Computed values

Compound & Symmetry & System & Functional & Result \\
\hline
NaTiO$_{5}$As & P2$_{1}$/c & absolute temperature 300 K & r2SCAN meta-GGA & a-axis lattice thermal conductivity 2.5 W/(m K); κ$_{L}$ along b 2.8 W/(m K); lattice thermal conductivity κ$_{l}$ in the c direction 2.6 W/(m K) \\
scheelite-type YVO4 & I41/a & at 600 K & r2SCAN meta-GGA & lattice heat conductivity 4.0 W/(m K); phonon thermal conductivity of the isotopically pure crystal 4.0 W/(m K); lattice thermal conductivity of a polycrystal with 100 nm grains 3.4 W/(m K); thermal diffusivity of the lattice 1.2 mm²/s; constant-volume volumetric heat capacity ρc_v 3.20 MJ/(m³ K); heat-capacity-weighted anharmonic linewidth-to-frequency ratio in percent 3.3 \\
TiSc$_{2}$CoO$_{6}$ & R3 & absolute temperature 600 K & r2SCAN+U & lattice heat conductivity 4.2 W/(m K); phonon thermal conductivity of the isotopically pure crystal 4.2 W/(m K); lattice thermal conductivity of a polycrystal with 100 nm grains 3.3 W/(m K); thermal diffusivity of the lattice 1.2 mm²/s; constant-volume volumetric heat capacity ρc_v 3.49 MJ/(m³ K); heat-capacity-weighted anharmonic linewidth-to-frequency ratio in percent 4.7 \\
Gd2NCl3 & Pbcn & at 300 K & r2SCAN meta-GGA & a-axis lattice thermal conductivity 1.2 W/(m K); κ$_{L}$ along b 1.4 W/(m K); lattice thermal conductivity κ$_{l}$ in the c direction 2.9 W/(m K) \\
NaAuF4 & I4/mcm & at 300 K & r2SCAN meta-GGA & a-axis lattice thermal conductivity 1.5 W/(m K); κ$_{L}$ along b 1.5 W/(m K); lattice thermal conductivity κ$_{l}$ in the c direction 1.7 W/(m K) \\
spinel Sc$_{2}$MgTe$_{4}$ & - & absolute temperature 600 K & r2SCAN+rVV10 & lattice heat conductivity 1.8 W/(m K); phonon thermal conductivity of the isotopically pure crystal 1.8 W/(m K); lattice thermal conductivity of a polycrystal with 100 nm grains 1.2 W/(m K); thermal diffusivity of the lattice 1.4 mm²/s; constant-volume volumetric heat capacity ρc_v 1.31 MJ/(m³ K); heat-capacity-weighted anharmonic linewidth-to-frequency ratio in percent 3.5 \\
Cu2HfTe2Se & C2/m & at 600 K & r2SCAN meta-GGA & a-axis lattice thermal conductivity 1.0 W/(m K); κ$_{L}$ along b 1.8 W/(m K); lattice thermal conductivity κ$_{l}$ in the c direction 0.79 W/(m K) \\
wurtzite ZnS & - & absolute temperature 600 K & r2SCAN meta-GGA & lattice heat conductivity 15 W/(m K); phonon thermal conductivity of the isotopically pure crystal 15 W/(m K); lattice thermal conductivity of a polycrystal with 100 nm grains 6.5 W/(m K); thermal diffusivity of the lattice 7.1 mm²/s; constant-volume volumetric heat capacity ρc_v 2.06 MJ/(m³ K); heat-capacity-weighted anharmonic linewidth-to-frequency ratio in percent 4.1 \\